DFT-r2SCAN predicts that Rh3AgZn4 (space group P4/mmm) has a cell volume (Z = 1) of 110.6 Å³. DFT-r2SCAN predicts that Ga4YN5 (space group Pmn21) has a unit-cell volume of 244.2 Å³ and a number of atoms in the cell of 20. TM gives Ba3SiO5 (space group P-43m) a volume of the conventional unit cell of 164.2 Å³ and a number of formula units Z of 1. r2SCAN+rVV10 predicts that Hg2KCs3Cl8 (space group P-3m1) has a volume of the unit cell of 487.9 Å³ and a number of formula units Z of 1. DFT-r2SCAN gives Li3SbSe2S2 (space group Fmm2) a volume of the unit cell (Z = 4) of 751.4 Å³ and a volume per atom of 23.48 Å³. GFN1-xTB (tight binding) predicts that ordered Mo0.5W0.5Se2 (space group P-3m1) has a cell volume (12 atoms) of 231.9 Å³. r2SCAN+U gives Mo12Zn7Cu8O48 (space group P1) a cell volume V of 957.8 Å³, a number of atoms in the cell of 75 and a volume per atom of 12.77 Å³. r2SCAN+rVV10 gives Bi4IrBr2 (space group C2/m) a conventional cell volume of 880.3 Å³, a number of formula units Z of 4 and a volume per atom of 31.44 Å³. DFT-PBE gives BaHgO2 (space group R-3m) a cell volume (hexagonal axes, 12 atoms) of 300.4 Å³. DFT-r2SCAN gives HfCuInSe3 (space group P21/m) a unit cell volume (12 atoms) of 292.1 Å³ and a volume per atom of 24.34 Å³. DFT-r2SCAN gives ZnNi12Cr3 (space group P4/mmm) a unit cell volume (Z = 1) of 176.3 Å³. SCAN gives RuPdSi (space group F-43m) a volume of the unit cell (Z = 4) of 174.8 Å³. r2SCAN+rVV10 predicts that Mg14SnSe16 (space group I4/mmm) has a unit cell volume (62 atoms) of 1310 Å³. MACE-MPA-0 (machine-learned potential) predicts that RuNi6Zn (space group P4/mmm) has a unit cell volume of 92.93 Å³ and a number of atoms in the cell of 8. PBE+U gives MnAgAsO4 (space group P-1) a unit cell volume of 398.2 Å³ and a number of atoms in the cell of 28. DFT-r2SCAN predicts that In4AuRh (space group P4/mmm) has a cell volume V (Z = 1) of 133.6 Å³ and a volume per atom of 22.26 Å³. DFT-PBEsol gives CdCu2GeTe4 (space group I-42m) a unit cell volume of 448.1 Å³ and a number of formula units Z of 2. DFT-r2SCAN predicts that GaSc2Sb (space group Cmcm) has a cell volume of 365.4 Å³, a number of formula units Z of 4 and a volume per atom of 22.84 Å³. DFT-HSE06 predicts that CaTaN2 (space group I41/amd) has a volume of the unit cell (16 atoms) of 188.9 Å³ and a volume per atom of 11.80 Å³. PET-OMat-S (machine-learned potential) gives TaW7 (space group P-4m2) a unit-cell volume (Z = 1) of 133.3 Å³. DFT-r2SCAN predicts that InNb2C (space group Cmcm) has a volume of the conventional unit cell of 250.7 Å³ and a number of formula units Z of 4. AM05 gives WPd2Ag (space group P4/mmm) a conventional cell volume (4 atoms) of 60.64 Å³. PBE+D4 gives LiPO2H2 (space group C2/m) a unit cell volume of 298.5 Å³ and a number of formula units Z of 4. GFN1-xTB (tight binding) predicts that SiSn (space group I-4m2) has a volume of the unit cell of 75.62 Å³, a number of formula units Z of 2 and a volume per atom of 18.91 Å³. DFT-PBE gives α-Pt2Si a unit cell volume of 94.86 Å³ and a number of atoms in the cell of 6. DFT-r2SCAN predicts that B2 CdAg has a cell volume of 37.58 Å³ and a number of formula units Z of 1. DFT-r2SCAN gives GaMoTaC (space group P-6m2) a cell volume (Z = 2) of 110.2 Å³. HSEsol gives chalcopyrite SnBeAs2 a cell volume V of 345.6 Å³, a number of formula units Z of 4 and a volume per atom of 21.60 Å³. r2SCAN+rVV10 gives Tl2Hf(BO3)2 (space group R-3m) a cell volume (hexagonal axes) of 457.7 Å³ and a number of formula units Z of 3. AM05+U predicts that O3-CoNaO2 has a cell volume V (hexagonal axes) of 111.3 Å³ and a number of formula units Z of 3. r2SCAN+rVV10 gives CdAs2PbO6 (space group R3) a unit cell volume (hexagonal axes) of 489.7 Å³ and a number of formula units Z of 3. DFT-PBEsol gives wurtzite InSb (space group P63mc) a volume of the unit cell of 138.0 Å³ and a number of atoms in the cell of 4.